Simulation summary

C13H16BNO2 (C2/c, No. 15)
functional: r²SCAN+rVV10
quadrupole coupling size (O): 8.22 MHz
highest NQR line (O): 2.44 MHz
field gradient Vzz (N): -0.85 ×10²¹ V/m²
field gradient's asymmetry (N): 0.48
quadrupole coupling size (N): 0.420 MHz
highest NQR line (N): 0.366 MHz

Sr5Bi3H (I4/mcm, No. 140)
functional: r²SCAN+rVV10
volume: 33.7 Å³ per atom

MgCd6SeTe6 (R3m, No. 160)
functional: DFT-PBEsol
theoretical smallest direct gap: 0.702 eV

Sc3Ni6Si2 (Im-3m, No. 229)
functional: DFT-r2SCAN
elastic constant (C11): 232 GPa
elastic constant (C12): 107 GPa
elastic constant (C44): 106 GPa

AgCd2AlS4 (Pmn2_1, No. 31)
functional: r²SCAN+rVV10
volume: 23.0 Å³ per atom

MoGaAl (P1, No. 1)
functional: DFT-r2SCAN
reflectance (450 nm): 46 %
reflectance (550 nm): 51 %
reflectance (633 nm): 51 %
reflectance (650 nm): 51 %

CrMn2Ru3 (C2/c, No. 15)
functional: DFT-r2SCAN
quadrupole coupling size (Mn): 11.0 MHz
highest NQR line (Mn): 3.17 MHz

AuSc4TeSe2 (P2/m, No. 10)
functional: DFT-r2SCAN
states at the Fermi level: 0.58 per eV per atom

CdZn5S2Se4 (P1), As substituting for Se (site 2 of 4), 1 in 8
functional: DFT-HSE06
remark: doubtful
net spin moment of the cell: 0.000 μB
largest spin moment on one atom: 0.000 μB

BaSrBi2Cu2S6 (Amm2, No. 38)
functional: optPBE-vdW
median energy of the optical transitions: 4.132 eV

IrCu2Te6 (P-31m, No. 162)
functional: DFT-r2SCAN
volume: 24.2 Å³ per atom

BaSrMg2Ge2 (P4mm, No. 99)
functional: DFT-HSE06
theoretical band gap: 0.00 eV

LaAuAs (P3m1, No. 156)
functional: DFT-r2SCAN
unscreened plasma energy of free electrons: 3.47 eV
least unscreened plasma energy over polarisations: 3.34 eV
lowest plasmon: 12.82 eV
interband onset: 0.53 eV
sunlight absorbed by an opaque piece: 56 %
daylight through a 10 nm film: 26 %

amorphous Sb27As17Ge12Se44
functional: r²SCAN+rVV10
remark: a learned potential made the glass
harmonic heat capacity (500 K): 0.276 J/(g K)
harmonic heat capacity (600 K): 0.277 J/(g K)

rhombohedral perovskite BiAlO3, Bi interstitial (Bi_i), in the growth that favours it most
functional: r²SCAN with HSE06 band edges
remark: further charges may be stable
formation energy with Fermi level at valence band top (charge +2): 4.06 eV
formation energy with Fermi level at valence band top (charge +1): 7.09 eV
formation energy with Fermi level at valence band top (charge 0): 10.80 eV
formation energy with Fermi level at valence band top (charge -1): 14.11 eV

amorphous Si50La39Zr11 oxide
functional: r²SCAN+rVV10
remark: a learned potential made the glass
harmonic heat capacity (100 K): 0.199 J/(g K)
harmonic heat capacity (150 K): 0.289 J/(g K)
harmonic heat capacity (200 K): 0.358 J/(g K)
harmonic heat capacity (250 K): 0.412 J/(g K)
harmonic heat capacity (300 K): 0.455 J/(g K)
harmonic heat capacity (400 K): 0.516 J/(g K)

RbSbB2O6 (Cc, No. 9)
functional: DFT-r2SCAN
remark: signs depend on the cell's orientation
piezoelectric stress coefficient (e11): -0.01 C/m²
piezoelectric stress coefficient (e12): -0.20 C/m²
piezoelectric stress coefficient (e13): -0.03 C/m²
piezoelectric stress coefficient (e15): -0.04 C/m²
piezoelectric stress coefficient (e24): -0.15 C/m²
piezoelectric stress coefficient (e26): -0.15 C/m²

Sr4InGa3 (Pmm2)
functional: DFT-r2SCAN
resistivity times mean free path along worst axis: 114 ×10⁻¹⁶ Ω m²

tetragonal La2O2Te (103) on a rhombohedral NaLuS2 (10-14) substrate, coincidence cell 2
functional: r²SCAN+rVV10
work of separation: 0.933 J/m²
shortest distance across: 2.09 Å
interface dipole: -0.268 eV

safflorite (CoAs2) (Pnnm, No. 58), (001) surface, top layer a half layer of CoAs2, then CoAs2
functional: DFT-r2SCAN
tensile surface stress averaged over directions: -0.2 N/m

HgCdSSe (Cm, No. 8)
functional: Stillinger-Weber (force field)
bulk modulus: 58 GPa

A15 V3Ga (Pm-3n, No. 223)
functional: DFT-PBEsol
volume: 13.3 Å³ per atom

Y3Ru2Ge3 (Cmcm, No. 63)
functional: DFT-r2SCAN
interband ε2 (3 eV): 13
interband ε2 (5 eV): 8.7

HgBe7Te8 (Pm, No. 6)
functional: r²SCAN+rVV10
volume: 23.9 Å³ per atom